{"formula": "Cm(CO3)F", "sg": "P-62m, #189", "xc": "r²SCAN", "main component Vzz of the EFG tensor at C [×10²¹ V/m²]": 3.18, "electric field gradient asymmetry η at the carbon nucleus": 0.07}
{"formula": "Hg2 Y1", "sg": "P6/mmm, #191", "xc": "r²SCAN", "main component Vzz of the EFG tensor at Y [×10²¹ V/m²]": -2.22, "electric field gradient asymmetry η at the yttrium nucleus": 0.00}
{"formula": "O4 Pt2 Sr1", "sg": "P-1, #2", "xc": "r²SCAN", "main component Vzz of the EFG tensor at Sr [×10²¹ V/m²]": 8.95, "electric field gradient asymmetry η at the strontium nucleus": 0.55, "absolute value of the nuclear quadrupole coupling constant of strontium [MHz]": 66.0, "Sr NQR frequency ν_NQR (highest line) [MHz]": 10.7}
{"formula": "In1 Ti2 W1", "sg": "P4/mmm, #123", "xc": "r²SCAN", "main component Vzz of the EFG tensor at Ti [×10²¹ V/m²]": 0.60, "electric field gradient asymmetry η at the titanium nucleus": 0.00, "absolute value of the nuclear quadrupole coupling constant of titanium [MHz]": 3.56, "Ti NQR frequency ν_NQR (highest line) [MHz]": 0.762, "main component Vzz of the EFG tensor at W [×10²¹ V/m²]": 26.9, "electric field gradient asymmetry η at the tungsten nucleus": 0.00}
{"formula": "Br4 F6 Ru1", "sg": "P21/c, #14", "xc": "r²SCAN+rVV10", "main component Vzz of the EFG tensor at Ru [×10²¹ V/m²]": -4.58, "electric field gradient asymmetry η at the ruthenium nucleus": 0.45, "absolute value of the nuclear quadrupole coupling constant of ruthenium [MHz]": 50.9, "Ru NQR frequency ν_NQR (highest line) [MHz]": 14.7}
{"formula": "Ba6BiTe2I3", "sg": "C2/m", "xc": "r²SCAN+rVV10", "main component Vzz of the EFG tensor at Bi [×10²¹ V/m²]": 7.52, "electric field gradient asymmetry η at the bismuth nucleus": 0.05, "absolute value of the nuclear quadrupole coupling constant of bismuth [MHz]": 76.7, "Bi NQR frequency ν_NQR (highest line) [MHz]": 12.8, "main component Vzz of the EFG tensor at Te [×10²¹ V/m²]": 3.52, "electric field gradient asymmetry η at the tellurium nucleus": 0.00}
{"formula": "Ag1 Al8 Y2", "sg": "P4/mmm, #123", "xc": "r²SCAN", "main component Vzz of the EFG tensor at Y [×10²¹ V/m²]": -0.04, "electric field gradient asymmetry η at the yttrium nucleus": 0.00, "main component Vzz of the EFG tensor at Ag [×10²¹ V/m²]": 1.68, "electric field gradient asymmetry η at the silver nucleus": 0.00}
{"formula": "Ag2 Mn2 S6 Ta1", "sg": "C2/m, #12", "xc": "r²SCAN", "main component Vzz of the EFG tensor at Ta [×10²¹ V/m²]": -9.60, "electric field gradient asymmetry η at the tantalum nucleus": 0.01, "absolute value of the nuclear quadrupole coupling constant of tantalum [MHz]": 736, "Ta NQR frequency ν_NQR (highest line) [MHz]": 158}
{"formula": "NaAgSe", "sg": "Pnma", "xc": "r²SCAN", "main component Vzz of the EFG tensor at Na [×10²¹ V/m²]": -0.072, "electric field gradient asymmetry η at the sodium nucleus": 0.34, "absolute value of the nuclear quadrupole coupling constant of sodium [MHz]": 0.181, "Na NQR frequency ν_NQR (highest line) [MHz]": 0.092, "main component Vzz of the EFG tensor at Ag [×10²¹ V/m²]": -2.05, "electric field gradient asymmetry η at the silver nucleus": 0.49}
{"formula": "In3 Sn2 Sr2", "sg": "C2/m, #12", "xc": "r²SCAN", "main component Vzz of the EFG tensor at Sr [×10²¹ V/m²]": 2.18, "electric field gradient asymmetry η at the strontium nucleus": 0.66, "absolute value of the nuclear quadrupole coupling constant of strontium [MHz]": 16.1, "Sr NQR frequency ν_NQR (highest line) [MHz]": 2.58, "main component Vzz of the EFG tensor at Sn [×10²¹ V/m²]": -6.53, "electric field gradient asymmetry η at the tin nucleus": 0.80}
{"formula": "Mn1 O6 Te1 Zn2", "sg": "C2/c, #15", "xc": "r²SCAN+U", "main component Vzz of the EFG tensor at Zn [×10²¹ V/m²]": 2.77, "electric field gradient asymmetry η at the zinc nucleus": 0.87, "absolute value of the nuclear quadrupole coupling constant of zinc [MHz]": 8.18, "Zn NQR frequency ν_NQR (highest line) [MHz]": 2.21, "main component Vzz of the EFG tensor at Mn [×10²¹ V/m²]": 4.28, "electric field gradient asymmetry η at the manganese nucleus": 0.53}
{"formula": "P4 V6 Zr1", "sg": "P-6m2, #187", "xc": "r²SCAN", "main component Vzz of the EFG tensor at Zr [×10²¹ V/m²]": -1.72, "electric field gradient asymmetry η at the zirconium nucleus": 0.00, "absolute value of the nuclear quadrupole coupling constant of zirconium [MHz]": 7.31, "Zr NQR frequency ν_NQR (highest line) [MHz]": 2.19}
{"formula": "VW3P8", "sg": "Cm", "xc": "r²SCAN", "main component Vzz of the EFG tensor at V [×10²¹ V/m²]": 3.09, "electric field gradient asymmetry η at the vanadium nucleus": 0.56, "absolute value of the nuclear quadrupole coupling constant of vanadium [MHz]": 3.89, "V NQR frequency ν_NQR (highest line) [MHz]": 0.806}
{"formula": "Fe5 Ni1 Ta6", "sg": "Immm, #71", "xc": "r²SCAN", "main component Vzz of the EFG tensor at Ni [×10²¹ V/m²]": 0.08, "electric field gradient asymmetry η at the nickel nucleus": 0.55, "absolute value of the nuclear quadrupole coupling constant of nickel [MHz]": 0.307, "Ni NQR frequency ν_NQR (highest line) [MHz]": 0.161}
{"formula": "chromium(III) metaphosphate", "sg": "Cc, #9", "xc": "r²SCAN+U", "main component Vzz of the EFG tensor at Cr [×10²¹ V/m²]": 0.31, "electric field gradient asymmetry η at the chromium nucleus": 0.36, "absolute value of the nuclear quadrupole coupling constant of chromium [MHz]": 1.13, "Cr NQR frequency ν_NQR (highest line) [MHz]": 0.575}
{"formula": "Bi1 La1 Mn2 O6", "sg": "Pmc21, #26", "xc": "r²SCAN+U", "main component Vzz of the EFG tensor at La [×10²¹ V/m²]": 10.9, "electric field gradient asymmetry η at the lanthanum nucleus": 0.87, "absolute value of the nuclear quadrupole coupling constant of lanthanum [MHz]": 54.1, "La NQR frequency ν_NQR (highest line) [MHz]": 10.6, "main component Vzz of the EFG tensor at Bi [×10²¹ V/m²]": -11.9, "electric field gradient asymmetry η at the bismuth nucleus": 0.20}
{"formula": "ordered Cd0.5Zn0.5Se", "sg": "R3m, #160", "xc": "r²SCAN+rVV10", "main component Vzz of the EFG tensor at Cd [×10²¹ V/m²]": -0.92, "electric field gradient asymmetry η at the cadmium nucleus": 0.00, "main component Vzz of the EFG tensor at Zn [×10²¹ V/m²]": -0.60, "electric field gradient asymmetry η at the zinc nucleus": 0.00, "absolute value of the nuclear quadrupole coupling constant of zinc [MHz]": 1.76, "Zn NQR frequency ν_NQR (highest line) [MHz]": 0.529}
{"formula": "K2 N1 Na1 O3", "sg": "I4cm, #108", "xc": "r²SCAN", "main component Vzz of the EFG tensor at K [×10²¹ V/m²]": -6.13, "electric field gradient asymmetry η at the potassium nucleus": 0.30, "absolute value of the nuclear quadrupole coupling constant of potassium [MHz]": 8.94, "K NQR frequency ν_NQR (highest line) [MHz]": 4.54, "main component Vzz of the EFG tensor at Na [×10²¹ V/m²]": -5.16, "electric field gradient asymmetry η at the sodium nucleus": 0.00}
{"formula": "In1 La4 Pd1", "sg": "F-43m, #216", "xc": "r²SCAN", "main component Vzz of the EFG tensor at Pd [×10²¹ V/m²]": 13.5, "electric field gradient asymmetry η at the palladium nucleus": 0.00, "absolute value of the nuclear quadrupole coupling constant of palladium [MHz]": 216, "Pd NQR frequency ν_NQR (highest line) [MHz]": 64.7, "main component Vzz of the EFG tensor at In [×10²¹ V/m²]": 7.90, "electric field gradient asymmetry η at the indium nucleus": 0.00}
{"formula": "Y5SiS4", "sg": "I4/m", "xc": "r²SCAN", "main component Vzz of the EFG tensor at Si [×10²¹ V/m²]": 1.06, "electric field gradient asymmetry η at the silicon nucleus": 0.00, "main component Vzz of the EFG tensor at S [×10²¹ V/m²]": -0.66, "electric field gradient asymmetry η at the sulfur nucleus": 0.99, "absolute value of the nuclear quadrupole coupling constant of sulfur [MHz]": 1.10, "S NQR frequency ν_NQR (highest line) [MHz]": 0.637}
{"formula": "Cu5 La1 Si3", "sg": "Cmcm, #63", "xc": "r²SCAN", "main component Vzz of the EFG tensor at La [×10²¹ V/m²]": 1.92, "electric field gradient asymmetry η at the lanthanum nucleus": 0.16, "absolute value of the nuclear quadrupole coupling constant of lanthanum [MHz]": 9.56, "La NQR frequency ν_NQR (highest line) [MHz]": 2.04}
{"formula": "Y2HfCo9", "sg": "R-3m", "xc": "r²SCAN", "main component Vzz of the EFG tensor at Y [×10²¹ V/m²]": -1.50, "electric field gradient asymmetry η at the yttrium nucleus": 0.00, "main component Vzz of the EFG tensor at Hf [×10²¹ V/m²]": 20.8, "electric field gradient asymmetry η at the hafnium nucleus": 0.00, "absolute value of the nuclear quadrupole coupling constant of hafnium [MHz]": 1693, "Hf NQR frequency ν_NQR (highest line) [MHz]": 363}
{"formula": "Ca1 La5 N6", "sg": "C2/m, #12", "xc": "r²SCAN", "main component Vzz of the EFG tensor at Ca [×10²¹ V/m²]": -1.77, "electric field gradient asymmetry η at the calcium nucleus": 0.09, "absolute value of the nuclear quadrupole coupling constant of calcium [MHz]": 1.74, "Ca NQR frequency ν_NQR (highest line) [MHz]": 0.373}
{"formula": "Al1 Au1 Nd1", "sg": "Pnma, #62", "xc": "r²SCAN", "main component Vzz of the EFG tensor at Al [×10²¹ V/m²]": 1.29, "electric field gradient asymmetry η at the aluminum nucleus": 0.36, "absolute value of the nuclear quadrupole coupling constant of aluminum [MHz]": 4.57, "Al NQR frequency ν_NQR (highest line) [MHz]": 1.34}